Computed values

| crystal | symmetry | method | theoretical free-ion effective moment per f ion at 300 K [μ_B] |
|---|---|---|---|
| NaYbO₂ | R3̄m, no. 166 | the free ion's multiplets | 4.5 |
| terbium disulfide | P2₁/c, no. 14 | the free ion's multiplets | 9.7 |